Calculated properties

CuNi3La2Sb4 [P-4m2], Mössbauer hyperfine parameters of 121Sb | r²SCAN | mean IS (vs. InSb): 1.23 mm/s
YSb3O9 [Cmcm], Mössbauer hyperfine parameters of 121Sb | r²SCAN | mean IS (vs. InSb): 8.37 mm/s
Pt3MnSr2Sb4 [P-4m2], Mössbauer hyperfine parameters of 121Sb | r²SCAN | mean IS (vs. InSb): 0.70 mm/s
Sr2GeSb2 [P21/c], 121Sb Mössbauer spectrum | r2SCAN+rVV10 | mean IS (vs. InSb): 0.51 mm/s
manganese antimonate [P321], Mössbauer hyperfine parameters of 121Sb | r²SCAN | mean IS (vs. InSb): 7.94 mm/s
ZnPdBaSb2 [P4/nmm], Mössbauer hyperfine parameters of 121Sb | r2SCAN+rVV10 | mean IS (vs. InSb): 0.32 mm/s
RuNiSb4 [P2/m], Mössbauer hyperfine parameters of 121Sb | r²SCAN | mean IS (vs. InSb): -0.50 mm/s
Cu6CaSb4 [P-6], Mössbauer hyperfine parameters of 121Sb | r²SCAN | mean IS (vs. InSb): -0.45 mm/s